Computed values

DFT-r2SCAN predicts that YbGa2Al2 (I4/mmm) has a Re εr at 633 nm wavelength of 6.2 and an imaginary part of the dielectric function at 633 nm of 24.
DFT-r2SCAN gives Y4RhBi (P21/m) an average volume per atom of 28.2 Å³/atom.
DFT-r2SCAN predicts that Y3RuCu (Pmmn) has a C_abs/V of a small sphere in water (400–700 nm) of 16 μm²/μm³ and a C_abs/V of a small sphere in water (700–1350 nm) of 5.6 μm²/μm³.
r²SCAN+rVV10 predicts that C14H8CuF4O5 (P-1) has a principal EFG component Vzz at the Cu site of -15.9 ×10²¹ V/m², a (Vxx − Vyy)/Vzz at the Cu site of 0.01, a magnitude of the Cu quadrupole coupling constant of 84.7 MHz and a highest Cu NQR frequency of 42.4 MHz.
DFT-r2SCAN gives Sc2AuC (P63/mmc) a C_abs/V of a small sphere in water (400–700 nm) of 12 μm²/μm³ and a C_abs/V of a small sphere in water (700–1350 nm) of 7.4 μm²/μm³.
DFT-r2SCAN gives SrSnS3 (Cmcm) an average volume per atom of 23.1 Å³/atom.
r²SCAN+rVV10 with HSE06 band edges gives Fm-3m SrO(100) on R-3m GaGeTe(0001) a barrier height for holes going from SrO to GaGeTe of -0.238 eV and a barrier height for electrons going from GaGeTe to SrO of 3.73 eV.
DFT-r2SCAN predicts that ZrTiNi2Cu2In2 (P-4m2) has a lowest zone-center optical phonon frequency (negative if imaginary) of 48.67 cm⁻¹.
r²SCAN+rVV10 and r²SCAN gives Ag2HgI4 (P-42m) (remark: signs depend on the cell's orientation) a piezoelectric tensor component e14 of -0.34 C m⁻² and a piezoelectric tensor component e36 of -0.33 C m⁻².
DFT-r2SCAN predicts that Ti2Pt2Au (P4/mbm) has a shear modulus of 44.5 GPa, a tensile modulus of 123 GPa, a Poisson ratio (ν) of 0.39, a density of 13.9 g/cc, a modulus of hydrostatic compression of 182 GPa and an elastic anisotropy (universal index) of 2.0.
DFT-r2SCAN predicts that Ba4LaTiNb3O15 (P3m1) has a calculated band gap of 3.18 eV.
r²SCAN+rVV10 gives Ba3Zn2Sb4 (C2/m) a net spin moment of 0.00 μ_B/atom.